Mg5Se4Te in I-4m2 was studied in DFT (LDA), where its unit-cell volume equals 540.7 Å³, its number of formula units Z equals 2 and its volume per atom equals 27.03 Å³. Sn2O3 (ditin trioxide) in C2/m was studied in MACE-MPA-0+D3(BJ) (machine-learned potential), where its conventional cell volume (20 atoms) equals 300.4 Å³. Within DFT (r2SCAN), GdAl2Si2 in P-3m1 is found to have a unit cell volume of 101.3 Å³, a number of formula units Z of 1 and a volume per atom of 20.26 Å³. Within DFT (PBEsol), KNa3I4 in Pm-3m is found to have a volume of the conventional unit cell of 285.4 Å³ and a number of atoms in the cell of 8. Within r2SCAN+U, Bi2NiMnO6 (bismuth nickel manganese oxide) in R3 is found to have a volume of the unit cell (hexagonal axes) of 355.5 Å³ and a number of atoms in the cell of 30. NbRu2Mo3 in Amm2 was studied in PET-OMAD-S (machine-learned potential), where its unit cell volume equals 181.1 Å³ and its number of formula units Z equals 2. Mg2Cu2AsP in Imma was studied in MACE-MPA-0 (machine-learned potential), where its volume of the unit cell equals 383.3 Å³ and its number of formula units Z equals 4. Within r2SCAN+rVV10, WMo2Te6 in Pmn2_1 is found to have a unit cell volume (36 atoms) of 942.8 Å³ and a volume per atom of 26.19 Å³. InGa2AlPN3 in Cm was studied in DFT (r2SCAN), where its unit cell volume equals 227.1 Å³ and its number of formula units Z equals 2. Within DFT (r2SCAN), SrCd5 in F-43m is found to have a volume of the conventional unit cell of 604.3 Å³ and a number of atoms in the cell of 24. Within r2SCAN+rVV10, CsEuScF7 in Cmcm is found to have a cell volume V of 663.2 Å³, a number of atoms in the cell of 40 and a volume per atom of 16.58 Å³. Within PET-OMAD-S (machine-learned potential), SrBa2Br5Cl in Cm is found to have a unit cell volume of 621.8 Å³ and a number of formula units Z of 2.